DFT results

triclinic Ba3InN (space group #2); r2SCAN+rVV10; exfoliation energy (E_exf) 40.2 meV Å⁻²; exfoliation energy 235 meV/atom; single-layer electronic density of states at the Fermi energy 0.38 per eV per atom; monolayer WF 2.22 eV; single-layer total magnetization 0.53 μB per formula unit
CuAlP2Se6 (space group R3); r2SCAN+D4; exfoliation energy (E_exf) 16.1 meV Å⁻²; exfoliation energy excluding the vdW contribution 4.4 meV Å⁻²
CrNbS5 (space group P21/m); r2SCAN+rVV10; exfoliation energy (E_exf) 26.3 meV Å⁻²; exfoliation energy 63 meV/atom; single-layer electronic density of states at the Fermi energy 0.33 per eV per atom; monolayer WF 5.20 eV; single-layer total magnetization 2.57 μB per formula unit
triclinic Sm(NH2SO3)3·H2O (space group #2); r2SCAN+rVV10 (remark: 4f levels left out); exfoliation energy (E_exf) 25.2 meV Å⁻²; exfoliation energy 31 meV/atom; single-layer ionisation potential 7.19 eV; electron affinity EEA of the free-standing monolayer 1.41 eV; out-of-plane distance between a layer's outermost nuclei 7.59 Å